According to SevenNet-l3i5 (machine-learned potential), tetragonal WGeSi (No. 107) has a lowest optical-branch frequency at the BZ center (negative for an imaginary mode) of 157.1 cm^-1.

According to LDA, a 2D sheet of trigonal TiSSe (No. 164) (layer count 3) (remark: doubtful: it includes the strain energy of another functional's geometry) has a cleavage energy of 0.29 J/m2.